DFT results

With G0W0+BSE, we obtain for InK2O4Tl in No. 10 a refractive index at 589 nm with excitons of 2.150.